EuPtSi (No. 62); DFT-r2SCAN; max. atomic moment 6.67 Bohr magnetons; volume magnetization μ_0M 0.00 T; absolute DOS spin polarization at E_F 0.0 %; ferromagnetic stabilization energy relative to the lowest competing magnetic order -6 meV per magnetic atom
Co6H2MnZn (No. 225); DFT-PBE; max. atomic moment 3.01 Bohr magnetons; volume magnetization μ_0M 0.34 T; absolute DOS spin polarization at E_F 92 %
U5Si2B4 (Immm); DFT-r2SCAN; max. atomic moment 1.35 Bohr magnetons; volume magnetization μ_0M 0.54 T; absolute DOS spin polarization at E_F 18 %; ferromagnetic stabilization energy relative to the lowest competing magnetic order 5.8 meV per magnetic atom
KNi2Po2 (No. 139); DFT-r2SCAN (remark: the magnetic order is undecided); max. atomic moment 0.66 Bohr magnetons; volume magnetization μ_0M 0.00 T; absolute DOS spin polarization at E_F 0.0 %; ferromagnetic stabilization energy relative to the lowest competing magnetic order -1 meV per magnetic atom